Cs2 Cu2 K4 O5 in C2/m, No. 12 by r2SCAN -> net magnetic moment μ 0.00 Bohr magnetons per atom
Gd1 Rh1 in Pm3̄m, No. 221 by BEEF-vdW -> net magnetic moment μ 3.50 Bohr magnetons per atom [experimental value: Gd1 Rh1 (phase not stated): saturation moment per atom 3.3 μB (4.2 K)]
Mn2Co2NiPtGa2 in P-4m2 by r2SCAN -> net magnetic moment μ 1.27 Bohr magnetons per atom
Fe3 Nb2 Ru1 in R3̄m, No. 166 by r2SCAN -> net magnetic moment μ 0.00 Bohr magnetons per atom
ZrMn6GaGe5 in P-6m2 by PBEsol -> net magnetic moment μ 0.87 Bohr magnetons per atom
Zr2IrAl3 in P63/mmc by r2SCAN -> net magnetic moment μ 0.24 Bohr magnetons per atom
Al3 Cu1 La4 O12 in C2/c, No. 15 by r2SCAN -> net magnetic moment μ 0.00 Bohr magnetons per atom
Fe5Al4Si in P4/mmm by BEEF-vdW -> net magnetic moment μ 0.23 Bohr magnetons per atom